Task: estimate the r²SCAN result for CrPd4Cu [P4/mmm, no. 123].
Answer: bulk modulus B0 170 GPa

Q: What does r²SCAN give for Ti8Zn2C3N3 [P-3m1, no. 164] (remark: metallic, and in good metals electrons carry most of the heat)?
A: The ratio of bulk to shear moduli (K/G) is 1.47, the longitudinal acoustic velocity is 8.16 km s⁻¹, the S-wave velocity VS is 4.87 km s⁻¹, the mean sound speed is 5.39 km s⁻¹, the T_Debye is 710 K and the minimum lattice thermal conductivity κ_min is 1.9 W/mK.

Q: What does HSE give for ScZrN2 [P4/mmm] (-1.5% uniaxial strain along [110])?
A: The softest optical mode frequency at q = 0 (negative if unstable) is 246.8 cm^-1.

Task: estimate the r²SCAN with HSE06 band edges result for a N-site vacancy in Ca4(CN2)N2 [Pnma, no. 62] (site 4c at 0.5 0.25 0.62) (remark: further charges may be stable).
Answer: PL FWHM (300 K, electron capture, initial charge +2) 0.42 eV

Task: estimate the r²SCAN+rVV10 result for C4H20FO4P [I41/a, no. 88].
Answer: C11 26.2 GPa, C12 15.8 GPa, C13 14.5 GPa, C33 28.3 GPa, C44 7.7 GPa and C66 9.5 GPa

Q: What does r²SCAN + spin-orbit coupling give for hole-type charge carriers in Y4N2Se2S [C2/m, no. 12]?
A: The S at carrier concentration 1e+18 cm⁻³ and T = 900 K is 691 μV K⁻¹, the S at carrier concentration 1e+19 cm⁻³ and T = 900 K is 493 μV K⁻¹, the S at carrier concentration 1e+20 cm⁻³ and T = 900 K is 300 μV K⁻¹ and the S at carrier concentration 1e+21 cm⁻³ and T = 900 K is 137 μV K⁻¹.

Q: What does PET-OMat-S (machine-learned potential) give for PtFeP2 [P21/m] (remark: without LO-TO splitting)?
A: The top zone-centre optical mode is 421 cm^-1.

Q: What does r²SCAN+rVV10 give for BiSb5 [Cc, no. 9]?
A: The Bi 6s PDOS at EF (states/eV/Bi atom) is 0.005, the Bi 6p PDOS at EF (states/eV/Bi atom) is 0.027, the Sb 5s PDOS at EF (states/eV/Sb atom) is 0.005 and the Sb 5p PDOS at EF (states/eV/Sb atom) is 0.022.

Task: estimate the r²SCAN + spin-orbit coupling result for hole-type charge carriers in Al11O15N [P1, no. 1].
Answer: peak relaxation-time-normalized power factor at 300 K 12 ×10¹⁰ W/(m K² s), peak relaxation-time-normalized power factor at 600 K 15 ×10¹⁰ W/(m K² s) and peak relaxation-time-normalized power factor at 900 K 17 ×10¹⁰ W/(m K² s)

Q: What does r²SCAN give for Zr4Zn2S [C2/m]?
A: The optical reflectivity R at 450 nm is 48 %, the optical reflectivity R at 550 nm is 48 %, the optical reflectivity R at 633 nm is 51 % and the optical reflectivity R at 650 nm is 52 %.

Q: What does r²SCAN give for Ti4Mn5FeSi2 [P2/m, no. 10]?
A: The average volume per atom is 13.7 Å³/atom.

Task: estimate the SCAN result for ordered LiHf0.5Zr1.5N3 [Cm, no. 8] (remark: doubtful: it includes the strain energy of another functional's geometry).
Answer: formation energy -1.74 eV atom⁻¹